First-principles data

With DFT-PBEsol, we obtain for hexagonal BaTiAs2 (P6_3/mmc, #194) an average volume per atom of 24 Å³ per atom.
With DFT (r2SCAN), we obtain for tetragonal LuGaSn2 (P4/nmm, #129) an average volume per atom of 23 Å³ per atom.
Calculations on tetragonal K2Ba2BiSb (P-4m2, #115) (1 + 1 superlattice) with DFT-PBEsol yield an average volume per atom of 46 Å³ per atom.
Calculations on V2Sn3Se10 (P-3m1) with rVV10 yield an average volume per atom of 25 Å³ per atom.